BaPt3B2 (No. 191) by r2SCAN => magnetic moment per formula unit 0.00 μB
CoF2 (P42/mnm) by PBE+D3 (remark: D3 may have made this false; in its own antiferromagnetic order) => total spin moment 0.00 μB/formula unit
KInSnTe4 (I222) by r2SCAN+rVV10 => net moment 0.00 μB/formula unit
Cr23C6-type Fe23B6 (No. 225) by r2SCAN => magnetic moment per formula unit 57.40 μB